[DFT-r2SCAN] ErH2O4Y [Pm]: hole mass (along a) = 0.90 m_e, hole mass (along b) = 1.4 m_e, hole mass (normal to the ab plane) = 17 m_e
[DFT-r2SCAN] A15 W: rms displacement along one axis at 0 K (W) = 0.026 Å
[DFT-r2SCAN] Ni_Ti substitutional defect at the Si(110)/C49-TiSi2(021) interface, 2D concentration of 0.6×10¹⁴ atoms per cm² (remark: another sort of site lies lower; a nearly equal site gives another shift; an idealized interface; this method failed its lab check): shift of the electron barrier (doped less clean) = 0.10 eV
[DFT-r2SCAN] CoP on β-Ga2O3(100): interface energy = 1.83 J/m²
[DFT-r2SCAN] NiSe5Zn4 [P1]: energy above hull = 44 meV/atom, cohesive energy = 3.02 eV/atom, density = 5.32 g/cm³
[r2SCAN+U] MnO6RhTe [P-31c], 300 K: median free path (heat carriers) = 39 nm, median speed (heat carriers) = 3.2 km/s, median lifetime (heat carriers) = 11 ps
[DFT-HSE06] CuPt-ordered AlAs2Ga, (11-20) surface plane, outermost layer AlAs2Ga, subsurface AlAs2Ga, from the bulk band edges: surface ionization energy = 5.5 eV
[DFT-r2SCAN] Al3NiZr [P2_1/m]: states at the Fermi level per eV per atom of its element (Zr 4d) = 1.06, states at the Fermi level per eV per atom of its element (Ni 3d) = 0.30, states at the Fermi level per eV per atom of its element (Al 3p) = 0.19
[DFT-r2SCAN] AlInGa2PSb3 [P1]: volume = 28 Å³/atom
[DFT-r2SCAN] SeY2Zn [R-3m]: mean Bader basin volume (Y) = 17.1 Å³, mean Bader basin volume (Zn) = 33.3 Å³, mean Bader basin volume (Se) = 30.9 Å³
[DFT-r2SCAN] CTh2 [Fd-3m], without spin polarization: density = 10.45 g/cm³, cohesive energy = 6.75 eV/atom, states at Fermi level = 0.988 per eV per atom
[DFT-r2SCAN] La2NiO2 [I4/mmm], lattice parameters set to La2NiN2 values: density of states within about 0.2 eV of the Fermi level = 0.468 states/eV per atom
[TM] AlAs6Ga3In2 [C222], +3% (001) biaxial strain, out-of-plane dimension fixed: energy relative to the unstrained cell = 19.01 meV/atom, mean in-plane stress, positive in tension = 3.945 GPa
[r2SCAN+U] MnNa3O6Y2 [C2/m]: magnetisation = 0.31 T
[DFT-r2SCAN] marcasite FeS2 [Pnnm], 300 K: lattice thermal conductivity within one 100 nm grain (a) = 30 W/(m K), lattice thermal conductivity within one 100 nm grain (b) = 31 W/(m K), lattice thermal conductivity within one 100 nm grain (c) = 44 W/(m K)
[DFT-r2SCAN] FO4RuSr [C2/m]: density = 3.72 g/cm³